DFT results

Compound; Space group; Method; Result
fluorite-type Al2Pt; -; DFT-r2SCAN; "volume of the conventional unit cell (Z = 4) 206.9 Å³; volume per atom 17.24 Å³"
PtCo6Fe5; #47; DFT (LDA); "cell volume 130.6 Å³; number of formula units Z 1; volume per atom 10.88 Å³"
SnWC2; #156; PET-OMat-S (machine-learned potential); unit-cell volume (Z = 1) 59.96 Å³
MnCaAsH; #129; DFT-PBEsol; unit-cell volume (8 atoms) 116.9 Å³
SnMgO2; #99; vdW-DF-cx; "cell volume V 69.97 Å³; number of atoms in the cell 4"
WTi; #129; PET-OMAD-S (machine-learned potential); cell volume V (4 atoms) 63.74 Å³
GaSr2SiAs; #11; SOGGA11; conventional cell volume (Z = 2) 312.2 Å³
ordered Cd0.25Zn0.75Se0.75Te0.25; #25; HISS+SOC; "conventional cell volume 203.9 Å³; number of atoms in the cell 8"
InAuPd2; #123; DFT-r2SCAN; volume of the conventional unit cell (4 atoms) 66.74 Å³
ScNiSi3; Cmmm; DFT-r2SCAN; volume of the unit cell (Z = 4) 301.6 Å³
Nb4PTe4; #55; DFT-r2SCAN; "unit cell volume 1002 Å³; number of formula units Z 4"
GdNi3O6; P21/c; r²SCAN+U; volume of the conventional unit cell (20 atoms) 234.2 Å³
KSbS2; #15; DFT-r2SCAN; "cell volume V 477.4 Å³; number of atoms in the cell 16"
CdSrSbF; #129; DFT-PBEsol; "unit cell volume 183.1 Å³; number of atoms in the cell 8"
Li2ZnCdP2; P-4m2; CHGNet 0.3.0 (machine-learned potential); "cell volume V 104.7 Å³; number of formula units Z 1"
NiCr2O4; Fd-3m; B3LYP; "cell volume V 589.7 Å³; number of formula units Z 8"